Simulation summary

a learned potential, harmonic, on a structure that the potential relaxed and DFT didn't gives GaBiO3 [Pmc21] a lowest Γ-point optical phonon frequency from a machine-learned potential (negative if imaginary) of 31 cm⁻¹, a highest Γ-point phonon frequency without LO-TO splitting (machine-learning potential) of 718 cm⁻¹, a lowest phonon frequency at cell-doubling wavevectors from a machine-learning potential (negative if imaginary) of 17 cm⁻¹, a most negative phonon frequency (MLIP, 0 if no imaginary modes) of 0 cm⁻¹, a highest phonon frequency from a machine-learned interatomic potential of 755 cm⁻¹ and a MLIP-predicted mean phonon wavenumber of 326 cm⁻¹.
a learned potential, harmonic, on a structure that the potential relaxed and DFT didn't gives Nb8Al7MnO31F [Pm] (element: F) a lowest Γ-point optical phonon frequency from a machine-learned potential (negative if imaginary) of 71 cm⁻¹, a highest Γ-point phonon frequency without LO-TO splitting (machine-learning potential) of 968 cm⁻¹, a lowest phonon frequency at cell-doubling wavevectors from a machine-learning potential (negative if imaginary) of 47 cm⁻¹, a most negative phonon frequency (MLIP, 0 if no imaginary modes) of 0 cm⁻¹, a highest phonon frequency from a machine-learned interatomic potential of 1036 cm⁻¹ and a MLIP-predicted mean phonon wavenumber of 428 cm⁻¹.
PET-MAD, harmonic, on a structure that the potential relaxed and DFT didn't predicts that PdIr2Ge [Cm] has a lowest Γ-point optical phonon frequency from a machine-learned potential (negative if imaginary) of 10 cm⁻¹, a highest Γ-point phonon frequency without LO-TO splitting (machine-learning potential) of 284 cm⁻¹, a lowest phonon frequency at cell-doubling wavevectors from a machine-learning potential (negative if imaginary) of 4 cm⁻¹, a most negative phonon frequency (MLIP, 0 if no imaginary modes) of 0 cm⁻¹, a highest phonon frequency from a machine-learned interatomic potential of 284 cm⁻¹ and a MLIP-predicted mean phonon wavenumber of 137 cm⁻¹.
PET-MAD, harmonic, on a structure that the potential relaxed and DFT didn't gives Li3O [Pmmn] a lowest Γ-point optical phonon frequency from a machine-learned potential (negative if imaginary) of 4 cm⁻¹, a highest Γ-point phonon frequency without LO-TO splitting (machine-learning potential) of 772 cm⁻¹, a lowest phonon frequency at cell-doubling wavevectors from a machine-learning potential (negative if imaginary) of 2 cm⁻¹, a most negative phonon frequency (MLIP, 0 if no imaginary modes) of 0 cm⁻¹, a highest phonon frequency from a machine-learned interatomic potential of 818 cm⁻¹ and a MLIP-predicted mean phonon wavenumber of 402 cm⁻¹.